{"compound": "BST50", "space_group": "I4mm", "method": "r2SCAN shifted to the HSE06 gap", "ordinary index n_o at 589 nm (E ⊥ c)": 2.32, "refractive index n in the crystallographic c direction at λ = 589 nm": 2.27, "measured": "Ba0.5Sr0.5TiO3 (alloy, Pm-3m): refractive index 2.37 (film, at 600 nm, 298 K); Ba0.5Sr0.5TiO3 (alloy, perovskite, Pm-3m): refractive index 2.19 (film, at 850 nm, average over 800-900 nm, Swanepoel envelope)"}
{"compound": "LiNdTi2O6", "space_group": "Pmc2_1", "method": "r2SCAN meta-GGA", "rms atomic displacement of lithium per Cartesian direction at 0 K [Å]": 0.092, "rms atomic displacement of neodymium per Cartesian direction at 0 K [Å]": 0.031, "rms atomic displacement of titanium per Cartesian direction at 0 K [Å]": 0.038, "rms atomic displacement of oxygen per Cartesian direction at 0 K [Å]": 0.055}
{"compound": "CsNiCuP2", "space_group": "P4/nmm", "method": "r2SCAN meta-GGA", "net magnetic moment μ [μB per atom]": 0.00}
{"compound": "YVFe11", "space_group": "Imm2", "method": "r2SCAN meta-GGA", "magnetic moment at the Y site [Bohr magnetons]": -0.38, "magnetic moment at the V site [Bohr magnetons]": -1.93}
{"compound": "CeAg2CuCl8", "space_group": "P-1", "method": "r2SCAN+U+rVV10", "ΔE_hull [meV per atom]": 44, "ρ_calc [g cm⁻³]": 4.04}
{"compound": "Ba2Mg12Au7", "space_group": "P-6", "method": "r2SCAN meta-GGA", "density of states at the Fermi energy including spin-orbit interaction [per eV per atom]": 0.43}
{"compound": "LiBaF3", "space_group": "Pm-3m", "method": "r2SCAN+D3", "unit-cell parameter a [Å]": 3.964, "measured": "a = 3.996 Å (inverse cubic perovskite, X-ray powder diffraction)"}
{"compound": "Ba2WN3", "space_group": "P-1", "method": "r2SCAN meta-GGA", "average on-site force constant of Ba [N/m]": 83, "average on-site force constant of W [N/m]": 668, "average on-site force constant of N [N/m]": 209}
{"compound": "nickel orthotellurate", "space_group": "R3", "system": "at T = 300 K", "method": "r2SCAN+U", "lattice thermal conductivity (k_L) [W/m·K]": 13, "lattice contribution to thermal conductivity in the isotopically pure limit [W/m·K]": 13, "lattice contribution to the thermal conductivity with 100 nm grains [W/m·K]": 7.2, "lattice thermal diffusivity α_L [mm²/s]": 4.3, "constant-volume heat capacity [MJ/(m³ K)]": 2.99, "anharmonic phonon linewidth as a percentage of phonon frequency (weighted by heat capacity)": 1.2}
{"compound": "RhPS", "space_group": "P2_13", "method": "r2SCAN+rVV10", "remark": "the crystal is unstable", "ΔE_rxn for S(s) loss [eV per S atom]": 1.03}
{"compound": "Zr4Ti3Al5V4", "space_group": "I4mm", "method": "r2SCAN meta-GGA", "density of states within about 0.4 eV of the Fermi energy [states/eV per atom]": 0.953}
{"compound": "K2GeSe3", "space_group": "P-1", "system": "self-trapped hole", "method": "r2SCAN+rVV10", "self-trapping energy [eV]": 0.38, "energy level above the valence band maximum [eV]": 1.29, "lattice distortion energy [eV]": 0.91}